First-principles data

Within r2SCAN meta-GGA, Zr₄TiNi [P4/mcc] is found to have a log moment slope with log volume of 1.47 and a hydrostatic bulk modulus of 99.8 GPa.

Within r2SCAN+U, Ag₃NiF₇ [C2/m] is found to have a log moment slope with log volume of 0.08 and a hydrostatic bulk modulus of 59.9 GPa.